- ordered LaNi2As0.5P1.5 in P-4m2: r2SCAN free-carrier plasma energy without interband screening 3.69 eV, lowest principal unscreened plasma frequency 2.77 eV, lowest bulk plasmon energy 16.34 eV, solar absorptance of an opaque sample 48 %, visible transmittance T_vis at a film thickness of 10 nm 31 %, spectral extent of optical hyperbolicity 0.00 eV